With r2SCAN, we obtain for Cu1 Nd1 Si1 in P6₃/mmc (remark: metallic, and in good metals electrons carry most of the heat) a κe (Wiedemann–Franz, 300 K) of 16 W/m-K, a Pugh ratio (K/G) of 1.81, a P-wave velocity VP of 5.05 km s⁻¹, a vt of 2.85 km s⁻¹, an average speed of sound of 3.17 km s⁻¹, a θ_Debye of 346 K and a lower limit of lattice thermal conductivity of 0.80 W/m-K.

Calculations on SrPdZn2 in R3m with r2SCAN (remark: metallic, and in good metals electrons carry most of the heat) yield a κe (Wiedemann–Franz, 300 K) of 40 W/m-K, a Pugh ratio (K/G) of 2.62, a P-wave velocity VP of 3.72 km s⁻¹, a vt of 1.87 km s⁻¹, an average speed of sound of 2.10 km s⁻¹, a θ_Debye of 221 K and a lower limit of lattice thermal conductivity of 0.52 W/m-K.

Calculations on C14 Laves phase DyRe₂ with r2SCAN (remark: metallic, and in good metals electrons carry most of the heat) yield a κe (Wiedemann–Franz, 300 K) of 14 W/m-K, a Pugh ratio (K/G) of 4.15, a P-wave velocity VP of 4.22 km s⁻¹, a vt of 1.80 km s⁻¹, an average speed of sound of 2.04 km s⁻¹, a θ_Debye of 230 K and a lower limit of lattice thermal conductivity of 0.62 W/m-K.

Calculations on Al1 Ca1 Ga1 Zn2 in Imm2 with r2SCAN (remark: metallic, and in good metals electrons carry most of the heat) yield a κe (Wiedemann–Franz, 300 K) of 59 W/m-K, a Pugh ratio (K/G) of 1.78, a P-wave velocity VP of 4.99 km s⁻¹, a vt of 2.83 km s⁻¹, an average speed of sound of 3.15 km s⁻¹, a θ_Debye of 352 K and a lower limit of lattice thermal conductivity of 0.84 W/m-K.

Calculations on Ag1 Ga5 Sc3 in P6̄2m with r2SCAN (remark: metallic, and in good metals electrons carry most of the heat) yield a κe (Wiedemann–Franz, 300 K) of 11 W/m-K, a Pugh ratio (K/G) of 1.82, a P-wave velocity VP of 5.13 km s⁻¹, a vt of 2.89 km s⁻¹, an average speed of sound of 3.21 km s⁻¹, a θ_Debye of 367 K and a lower limit of lattice thermal conductivity of 0.89 W/m-K.

Calculations on N8 Ta1 Ti7 in Fm3̄m with r2SCAN (remark: metallic, and in good metals electrons carry most of the heat) yield a κe (Wiedemann–Franz, 300 K) of 35 W/m-K, a Pugh ratio (K/G) of 1.53, a P-wave velocity VP of 9.16 km s⁻¹, a vt of 5.41 km s⁻¹, an average speed of sound of 6.00 km s⁻¹, a θ_Debye of 839 K and a lower limit of lattice thermal conductivity of 2.5 W/m-K.

With r2SCAN+rVV10, we obtain for As1 Ge1 Te3 in P2₁/m (for T = 300 K) (remark: metallic, and in good metals electrons carry most of the heat; the lattice part leaves out scattering by electrons, so may be too high) a κe at 300 K (Wiedemann–Franz, r2SCAN) of 5.2 W/m-K, a κph ∥ a of 0.46 W/m-K, a lattice thermal conductivity along the b axis of 1.1 W/m-K and a lattice thermal conductivity along the c axis of 0.66 W/m-K.

Calculations on β-MoB in Cmcm (at 300 K) with r2SCAN (remark: metallic, and in good metals electrons carry most of the heat; the lattice part leaves out scattering by electrons, so may be too high) yield a κe (Wiedemann–Franz, 300 K) of 58 W/m-K, a lattice thermal conductivity along the a axis within a single 100 nm grain of 24 W/m-K, a b-axis κph within one 100 nm crystallite of 20 W/m-K and a κL along c in a single 100 nm grain of 22 W/m-K.

With r2SCAN, we obtain for Mg2 Pd3 Zr3 in P6₃/mcm (remark: metallic, and in good metals electrons carry most of the heat) a κe (Wiedemann–Franz, 300 K) of 6.0 W/m-K, a Pugh ratio (K/G) of 5.04, a P-wave velocity VP of 4.51 km s⁻¹, a vt of 1.79 km s⁻¹, an average speed of sound of 2.02 km s⁻¹, a θ_Debye of 226 K and a lower limit of lattice thermal conductivity of 0.64 W/m-K.

Calculations on Al1 Au1 Ni1 Zr1 in P3̄m1 with r2SCAN (remark: metallic, and in good metals electrons carry most of the heat) yield a κe (Wiedemann–Franz, 300 K) of 19 W/m-K, a Pugh ratio (K/G) of 2.19, a P-wave velocity VP of 5.12 km s⁻¹, a vt of 2.73 km s⁻¹, an average speed of sound of 3.05 km s⁻¹, a θ_Debye of 356 K and a lower limit of lattice thermal conductivity of 0.91 W/m-K.

With r2SCAN+rVV10, we obtain for hafnium tritelluride in P2₁/m (for T = 300 K) (remark: metallic, and in good metals electrons carry most of the heat; the lattice part leaves out scattering by electrons, so may be too high) a κe at 300 K (Wiedemann–Franz, r2SCAN) of 6.1 W/m-K, a phonon thermal conductivity of 3.7 W/m-K, an isotope-pure lattice thermal conductivity (LTC) of 3.7 W/m-K, a lattice thermal conductivity at a crystallite size of 100 nm of 2.6 W/m-K, a thermal diffusivity α (lattice only) of 2.6 mm²/s, a CV/V of 1.39 MJ/(m³ K) and a heat-capacity-weighted anharmonic phonon linewidth as a percentage of frequency of 1.5.

Calculations on Sc1 Ti5 in P6̄2m with r2SCAN (remark: metallic, and in good metals electrons carry most of the heat) yield a κe (Wiedemann–Franz, 300 K) of 12 W/m-K, a Pugh ratio (K/G) of 1.79, a P-wave velocity VP of 5.94 km s⁻¹, a vt of 3.36 km s⁻¹, an average speed of sound of 3.74 km s⁻¹, a θ_Debye of 422 K and a lower limit of lattice thermal conductivity of 1.0 W/m-K.

With r2SCAN, we obtain for Al1 Ba1 Ga2 Zn1 in I4̄m2 (remark: metallic, and in good metals electrons carry most of the heat) a κe (Wiedemann–Franz, 300 K) of 27 W/m-K, a Pugh ratio (K/G) of 1.42, a P-wave velocity VP of 4.42 km s⁻¹, a vt of 2.66 km s⁻¹, an average speed of sound of 2.95 km s⁻¹, a θ_Debye of 312 K and a lower limit of lattice thermal conductivity of 0.69 W/m-K.

With r2SCAN, we obtain for Nb3 S4 in P6₃/m (for T = 300 K) (remark: metallic, and in good metals electrons carry most of the heat; the lattice part leaves out scattering by electrons, so may be too high) a κe (Wiedemann–Franz, 300 K) of 1.9 W/m-K, a κph ∥ a of 5.3 W/m-K, a lattice thermal conductivity along the b axis of 5.3 W/m-K and a lattice thermal conductivity along the c axis of 14 W/m-K.

With r2SCAN, we obtain for Ca1 Ga2 Zn1 in Cmcm (remark: metallic, and in good metals electrons carry most of the heat) a κe (Wiedemann–Franz, 300 K) of 25 W/m-K, a Pugh ratio (K/G) of 1.98, a P-wave velocity VP of 4.31 km s⁻¹, a vt of 2.37 km s⁻¹, an average speed of sound of 2.64 km s⁻¹, a θ_Debye of 293 K and a lower limit of lattice thermal conductivity of 0.70 W/m-K.

With r2SCAN, we obtain for CrB-type niobium monoboride in Cmcm (for T = 300 K) (remark: metallic, and in good metals electrons carry most of the heat; the lattice part leaves out scattering by electrons, so may be too high) a κe (Wiedemann–Franz, 300 K) of 76 W/m-K, a κph ∥ a of 290 W/m-K, a lattice thermal conductivity along the b axis of 190 W/m-K and a lattice thermal conductivity along the c axis of 220 W/m-K. Experiment gives it a thermal conductivity of 15.6 W/(m K) (δ, CrB type) and a thermal conductivity of 15.6 W/(m K) (300 K).